DFT results

## C6H5AsN2S2 [P-1]
r²SCAN+rVV10 results
elastic constant C45: -1.3 GPa
elastic constant C46: 0.5 GPa
elastic constant C56: -2.6 GPa

## LiBeBO3 [P-1]
r2SCAN meta-GGA results
elastic constant C24: -25.8 GPa
elastic constant C25: -7.7 GPa
elastic constant C26: 18.4 GPa
elastic constant C34: -6.8 GPa
elastic constant C35: 9.1 GPa
elastic constant C36: -0.3 GPa

## Y4Cu2S [C2/m]
r2SCAN meta-GGA results
elastic constant C44: 26.5 GPa
elastic constant C55: 30.3 GPa
elastic constant C66: 44.7 GPa
elastic constant C15: -3.1 GPa
elastic constant C25: -1.3 GPa
elastic constant C35: 8.8 GPa

## YFe6Ga6 [Immm]
r2SCAN meta-GGA results
elastic constant C44: 50.6 GPa
elastic constant C55: 75.5 GPa
elastic constant C66: 56.8 GPa